Compound, Symmetry, System, Functional, Remark, Result
LiNbO3-type LiTaO₃, -, O vacancy defect (v_O), DD-RSH-CAM, further charges may be stable, zero phonon line (hole capture at charge +1) 5.15 eV; relaxation energy (hole capture at charge +1) 1.30 eV; mean phonon energy (hole capture at charge +1) 62 meV; lower bound on the Huang Rhys factor (hole capture at charge +1) 21.0; classical barrier to nonradiative capture (hole capture at charge +1) 2.86 eV; emission peak if radiative (hole capture at charge +1) 3.85 eV
C₅H₁₂N₂S, P2₁/c, at 2 GPa, r²SCAN+D3(BJ), doubtful: two programs disagree under rVV10, hole mass (harmonic mean over directions) 3.076 m_e
MgMn(CO₃)₂, R-3, -, r²SCAN+U, -, rms displacement along one axis at 0 K (Mg) 0.051 Å; rms displacement along one axis at 0 K (Mn) 0.044 Å; rms displacement along one axis at 0 K (C) 0.049 Å; rms displacement along one axis at 0 K (O) 0.057 Å
MgGe(BO₃)₂, R-3, -, r²SCAN+U, -, density 4.10 g/cm³; energy above competing phases -3 meV/atom
Au-Ga compound AuGa, Pnma, -, r2SCAN, -, bulk modulus 101 GPa
Ta-Pd compound Ta₂Pd, Fmmm, -, r2SCAN, -, interband ε2 (0.5 eV) 59; interband ε2 (0.75 eV) 42; interband ε2 (1 eV) 35; interband ε2 (1.25 eV) 34; interband ε2 (1.5 eV) 34; interband ε2 (2 eV) 27
Ba-Pt-Ga compound Ba₂Pt₇Ga₁₂, P-6, -, r2SCAN, -, resistivity times mean free path along worst axis 46.5 ×10⁻¹⁶ Ω m²
barium germanide (BaGe), Cmcm, free holes, HSE06 + spin-orbit coupling, -, Seebeck coefficient at 600 K (doping 1e+18 per cm³) -11 μV/K; Seebeck coefficient at 600 K (doping 1e+19 per cm³) -10 μV/K; Seebeck coefficient at 600 K (doping 1e+20 per cm³) -7 μV/K; Seebeck coefficient at 600 K (doping 1e+21 per cm³) 14 μV/K
PbIn₄P₄Se, R3m, -, r2SCAN, -, energy of formation -0.32 eV/atom
Sm(BH4)3, Fm-3c, -, r2SCAN, 4f levels left out, energy above hull 0.0 meV/atom; density 1.83 g/cm³
orthorhombic SiAs₂, Pbam, "temperature: 300, bands: hse06, carriers: holes, doping: 19", "AMSET without the carriers' screening of phonons (r²SCAN's bands fitted to HSE06's, with spin-orbit coupling)", -, share of polar phonons in the pure crystal's scattering of holes at 300 K 40 %; rate at which polar phonons scatter holes in the pure crystal at 300 K 6.0 per ps; Seebeck coefficient with 10¹⁹ holes per cm³ at 300 K by AMSET 276 μV/K
film of iron (110) on dinickel boride (101) (CuAl2 structure), -, -, r²SCAN+rVV10, -, work of separation 4.59 J/m²; work of adhesion (at most twice the metal's surface energy) 4.59 J/m²; contact angle 52 degrees; spacing 1.78 Å
La2Sc4O9, C2/m, -, HSE06, -, calculated least direct gap 4.64 eV
lanthanum magnesium palladium arsenide (La₂MgPd₄As₃), P-4m2, -, r2SCAN, -, interband ε2 (0.5 eV) 52; interband ε2 (0.75 eV) 38; interband ε2 (1 eV) 23; interband ε2 (1.25 eV) 15; interband ε2 (1.5 eV) 15; interband ε2 (2 eV) 14
half-Heusler YNiBi (100), F-43m, "Ni-terminated, with YBi beneath, from the bulk band edges", HSE06, -, surface electron affinity 3.39 eV
Mg2Pd6Te, P-62m, -, r2SCAN, -, absorption of a small sphere in water (400 to 700 nm) 22 μm²/μm³; absorption of a small sphere in water (700 to 1350 nm) 4.1 μm²/μm³
AgScP₂S₆, P-31c, -, r²SCAN and r²SCAN+rVV10, -, electronic permittivity 6.14; ionic permittivity 3.89; refractive index 2.48; birefringence 0.517; reflectance below the gap 0.181; electronic polarisability 32.0 Å³ per formula unit
Ni-Bi compound NiBi, Cmcm, -, r2SCAN, -, interband ε2 (0.5 eV) 70; interband ε2 (0.75 eV) 63; interband ε2 (1 eV) 51; interband ε2 (1.25 eV) 44; interband ε2 (1.5 eV) 35; interband ε2 (2 eV) 20
MgZnSeS, R3m, interstitial H (Hᵢ), HSE06, -, transition level above valence band (+1/-1) 1.74 eV; transition level below conduction band (+1/-1) 1.28 eV
lithium chromium fluoride (Li₅CrF₈), Cmmm, -, HSE06, -, calculated least direct gap 6.09 eV
bismuth indium telluride (BiInTe), Pnma, -, r²SCAN+rVV10, -, electron density of states mass 0.52 m_e; effective density of conduction states at 300 K 9.4e+18 per cm³; distance to the next conduction band 0.06 eV; hole mass 0.65 m_e; hole density of states mass 1.5 m_e; effective density of valence states at 300 K 4.5e+19 per cm³
Pd₂GeO₆, C2/m, -, rVV10, -, lowest optical phonon at the zone centre (negative if imaginary) 123.3 cm⁻¹
Pm-3m RuAl(111) on R-3m YOF(0001), -, -, r²SCAN+rVV10, this method failed a lab check: work of separation, work of separation 0.653 J/m²
La₆GeTe₃S₂, C2/m, "+2.4% uniaxial strain along [010], other dimensions held", r2SCAN, -, "density of states within about 0.4 eV of the Fermi level 0.476 states/eV per atom; energy relative to the unstrained cell 5.734 meV/atom; uniaxial stress, positive in tension 2.400 GPa"